Computed values

According to HSE06 hybrid DFT, Br6Na2RbTl (R3, No. 146) has a theoretical minimum direct energy gap of 2.70 eV, a theoretical electronic band gap Eg with SOC included of 2.53 eV and a theoretical min. direct gap (incl. SOC) of 2.56 eV. According to HSE06 hybrid DFT, triclinic CaGe2O5 has a theoretical minimum direct energy gap of 4.74 eV and a theoretical electronic band gap Eg with SOC included of 4.71 eV. According to optB86b-vdW, cubic CaZrO3 (Pm-3m) has a theoretical minimum direct energy gap of 3.66 eV. Experiment gives KNa2Sb (Fm-3m) a band gap of 1.0 eV (cubic, AlCu2Mn type, p-type) and a band gap of 1.0 eV. According to r²SCAN+rVV10, KNa2Sb (Fm-3m, No. 225) has a theoretical minimum direct energy gap of 1.49 eV and a theoretical electronic band gap Eg with SOC included of 1.32 eV. According to r²SCANh, Cl3Sc (R-3, No. 148) has a theoretical minimum direct energy gap of 5.21 eV. At the HSE06 hybrid DFT level, Sr2MnSnCl8 (P2/m) shows a theoretical minimum direct energy gap of 4.15 eV and a theoretical electronic band gap Eg with SOC included of 4.03 eV. According to r²SCAN+U, K2N6NiO12Sr (Fm-3, No. 202) has a theoretical minimum direct energy gap of 2.32 eV. According to HSE06 hybrid DFT, NiO8P2Ti (R3, No. 146) has a theoretical minimum direct energy gap of 3.62 eV.